First-principles data

formula  space group  system  method  remark  result
Sr2Rh2Zn3  No. 12  -  DFT-r2SCAN  -  C11 95.4 GPa; C12 34.4 GPa; C13 35.4 GPa; C22 123 GPa; C23 66.2 GPa; C33 104 GPa
YV3Co3Sn6  No. 183  -  DFT-r2SCAN  -  ΔHf -0.14 eV/atom
FeRu3 (221) surface  No. 221  -  DFT-r2SCAN  -  surface energy γ 2.64 J m-2
Y6Ir2O  P21/c  (001) surface, ending in half a plane of O over 2 Y  DFT-r2SCAN  -  surface energy γ 0.99 J m-2
GdPdZn  P-62m  (10-10) surface, ending in Zn over Pd  DFT-r2SCAN  -  work function Φ 3.90 eV
Ca2NiMnO6  No. 149  -  r2SCAN+U  -  avg. spin mag. moment per Mn (own + induced) 3 Bohr magnetons
Rb2CaSn2S4  No. 12  -  r2SCAN+rVV10 shifted to the HSE06 gap  -  589 nm refractive index along an indicatrix axis inclined at 26° to a 2.34; refractive index n for 589 nm light polarised at 54° to the c axis 2.45; index of refraction for b-polarized light (589 nm) 3.75
Sb2Se3  Fdd2  (100) surface, ending in Sb over Se  r2SCAN+rVV10  -  isotropic surface stress f (tensile positive) -0.4 N/m
PdNiIn2  No. 225  -  DFT-PBEsol  -  N(E) within ~0.2 eV of EF 0.392 states/eV per atom; mean magnitude of the group velocity on the Fermi surface 8.824 10⁵ m/s; Hill shear modulus 34.20 GPa; E_Hill 94.76 GPa; elastic constant C11 158.1 GPa; elastic constant C12 127.8 GPa
BaS2  C2/c  -  a photodiode's simulation (drift-diffusion, with HSE06's gap and AMSET on r2SCAN's bands)  -  bandwidth (BW) as a photodiode 2.66 GHz; product of 3 dB bandwidth and QE 1.45 GHz; saturation current density J_sat 1179.2 A/cm²; quantum efficiency at a wavelength of 405 nm 55 %
Nd3AlGe3  No. 44  -  DFT-r2SCAN  4f moments left out  net spin moment 0.00 Bohr magnetons per atom
Zr2Pd2GaSb  No. 122  -  DFT-r2SCAN  -  linear pressure coefficient of Eg 7.5 meV/GPa; computed volumetric deformation potential of the energy gap -0.97 eV; computed derivative of the smallest direct gap with respect to ln V -0.97 eV; B 130 GPa
hexagonal YGaO3  No. 185  -  DFT-r2SCAN  signs depend on the cell's orientation  piezoelectric tensor component e15 0.07 C m⁻²; piezoelectric tensor component e31 -0.01 C m⁻²; piezoelectric tensor component e33 0.09 C m⁻²
tetragonal BaTiO3 (110) grown on cubic ZnSe (110)  -  -  r2SCAN+rVV10 with HSE06 band edges  -  valence band step from the substrate to the film -2.60 eV; conduction band step from the substrate to the film -1.65 eV
VCoRu2  No. 123  -  DFT-r2SCAN  -  antiferromagnetic-to-paramagnetic transition temperature 167 K; MFA critical temperature Tc 246 K; magnon bandwidth 275 meV; maximum magnon velocity 42 km/s
Ti3MoSi4  Cmc21  neutral Mo vacancy, 32-atom cell  DFT-HSE06  -  N(E) within ~0.4 eV of EF 0.356 states/eV per atom